Computed values

LiSc₂TaO₆ [R3]; r2SCAN; cell volume V (hexagonal axes) 345.9 Å³; number of formula units Z 3
Mo₂Cr₃B₄ [P2₁/c]; r2SCAN; cell volume V (18 atoms) 171.4 Å³
HfTi₂Fe₃Co₃Ga₃ [Imm2]; PBEsol; cell volume V (24 atoms) 293.0 Å³; volume per atom 12.21 Å³
SrSn3S4 [R3]; r2SCAN+rVV10; cell volume V (hexagonal axes) 633.8 Å³; number of formula units Z 3
SrMg2PtGa [I4mm]; PET-OMAD-S (machine-learned potential); cell volume V (Z = 2) 224.7 Å³
Ta₂PbS₆ [C2/m]; rev-vdW-DF2; cell volume V 370.2 Å³; number of formula units Z 2
BaHN [Pnma]; SCAN+rVV10; cell volume V (Z = 4) 204.8 Å³
LaNbS4 [I41/a]; r2SCAN; cell volume V (24 atoms) 602.7 Å³
ScAl₄InN₆ [Cm]; PET-OMAD-S (machine-learned potential); cell volume V (24 atoms) 230.1 Å³; volume per atom 9.588 Å³
Sr₂CrWO₆ [C2/m]; HSE06; cell volume V (20 atoms) 240.2 Å³
TaTcSb [F-43m]; r2SCAN; cell volume V (Z = 4) 240.2 Å³
MgLiCuSiSTe₃ [P1]; LDA; cell volume V (Z = 1) 199.6 Å³